Calculated properties

chalcopyrite silver aluminium selenide; PBE+D3(BJ); cell volume (Z = 4) 391.2 Å³
CuInBi in I4mm, tetragonal; DFT-LDA; conventional cell volume 130.2 Å³; number of atoms in the cell 6
AlSb (aluminum antimonide) in P42/mnm, tetragonal; DFT (PBEsol); unit cell volume (Z = 4) 247.0 Å³
PdCd15Ge8Si8P32 in P-4, tetragonal; r²SCANh; unit cell volume 1378 Å³; number of atoms in the cell 64
Ti2AsTe2 in R-3m, rhombohedral; r²SCAN+rVV10; unit-cell volume (hexagonal axes) 345.5 Å³; number of formula units Z 3; volume per atom 23.03 Å³
LaFe2AsN in Cmcm, orthorhombic; MACE-MPA-0 (machine-learned potential); unit cell volume (20 atoms) 289.0 Å³; volume per atom 14.45 Å³
CsBiSb in Fmmm, orthorhombic; r²SCAN+rVV10; cell volume 1215 Å³; number of formula units Z 8
HfTiAs in Pnma, orthorhombic; r2SCAN meta-GGA; volume of the unit cell (12 atoms) 207.7 Å³
Ga3Cd2 in R-3m, rhombohedral; HSE06 hybrid DFT; volume of the unit cell (hexagonal axes) 314.8 Å³; number of atoms in the cell 15
Ir3Co2 in I4/mmm, tetragonal; DFT (PBEsol); unit cell volume (Z = 2) 125.7 Å³
V3AuC2 in P2/m, monoclinic; r2SCAN meta-GGA; unit-cell volume (24 atoms) 272.4 Å³
Ga2AlN3 in I-4m2, tetragonal; MS2; cell volume V (12 atoms) 136.4 Å³